Calculated properties

Zr2CrFe3 [Amm2]
functional: DFT (PBE)
net moment per formula unit: 4.1 μB

CaF2-type PtGa2
functional: DFT (r2SCAN)
total spin moment per formula unit: 0.00 μB

CuUO4 [P21/c]
functional: DFT (r2SCAN)
magnetic moment: 0.00 μB/formula unit

Co3Pa(BO3)4 [C2]
functional: r2SCAN+U
total magnetic moment: 0.00 μB/formula unit

Tl2Cd2Te3 [Pnma]
functional: DFT (r2SCAN)
total spin moment: 0.00 μB per formula unit

Be5Te3Se2 [C2]
functional: r2SCAN+rVV10
total magnetic moment: 0.00 μB per formula unit

YAg3PdO4 [R3]
functional: r2SCAN+rVV10
total spin moment per formula unit: 0.00 μB

BaAlF5 [P21/m]
functional: DFT (r2SCAN)
magnetic moment: 0.00 μB/formula unit

CeAmV2O8 [I-4m2]
functional: r2SCAN+U
magnetic moment: 7.00 μB per formula unit

Ba15CuHf16O48 [I4mm]
functional: r2SCAN0
remark: the magnetic order is undecided
total spin moment: 1.00 μB/formula unit

CsMnCl3 [R-3m]
functional: r2SCAN+U
total spin moment: 0.00 μB per formula unit

KMnTe2 [I-4m2]
functional: DFT (LDA)
total spin moment per formula unit: 4.00 μB

CaCrS2 [P4/nmm]
functional: DFT (LDA)
remark: another spin order may be lower
total magnetic moment: 3.14 μB per formula unit

Tl2AgCo3F12 [R-3m]
functional: r2SCAN+U
total spin moment: 4.00 μB per formula unit

PON [P1]
functional: DFT (r2SCAN)
total magnetic moment: 0.00 μB per formula unit

KTl(CN)4 [I4_1/a]
functional: DFT (r2SCAN)
net magnetic moment: 0.00 μB/formula unit

CsLiNi12Sb2O18 [Cm]
functional: r2SCAN+U
net magnetic moment: 0.00 μB per formula unit

Mn6RuPtC2 [P4/mmm]
functional: DFT (PBE)
remark: doubtful; another spin order may be lower
magnetic moment per formula unit: 7.76 μB

AgSbSBr2 [Cmcm]
functional: optB86b-vdW
net magnetic moment per f.u.: 0.00 Bohr magnetons

SrAcTl2 [Fm-3m]
functional: DFT (r2SCAN)
total magnetic moment per formula unit: 0.00 μB

Cr2P [P-62m]
functional: DFT (r2SCAN)
total magnetic moment: 1.0 μB/formula unit

BaBi [Pm-3m]
functional: r2SCAN+rVV10
total magnetic moment: 0.00 μB/formula unit

Na2Mo3Te3O16 [C2]
functional: r2SCAN+rVV10
magnetic moment per formula unit: 0.00 μB

MoO [P42/mmc]
functional: r2SCAN+U
magnetic moment per formula unit: 0.00 μB